Calculated properties

crystal  space group  functional  result
calcium nickel platinum germanide Ca2NiPt3Ge4  No. 115  r2SCAN  states at Fermi level with spin-orbit coupling 0.45 per eV per atom
Hf3PdAl3Ge2  P-62m  r2SCAN  states at Fermi level with spin-orbit coupling 0.49 per eV per atom
VPd2Pt6 intermetallic  No. 12  r2SCAN  states at Fermi level with spin-orbit coupling 1.01 per eV per atom
V3Au2 intermetallic  No. 139  r2SCAN  states at Fermi level with spin-orbit coupling 0.68 per eV per atom
ScHf4N5  R-3m  r2SCAN  states at Fermi level with spin-orbit coupling 0.27 per eV per atom; cohesive energy with spin-orbit coupling 7.17 eV/atom
bismuth niobium selenide BiNbSe  No. 12  r2SCAN  states at Fermi level with spin-orbit coupling 0.34 per eV per atom
Ta5W2  R-3m  r2SCAN  states at Fermi level with spin-orbit coupling 0.96 per eV per atom; cohesive energy with spin-orbit coupling 7.60 eV/atom
Ca8PdPt5 intermetallic  No. 82  r2SCAN  states at Fermi level with spin-orbit coupling 0.35 per eV per atom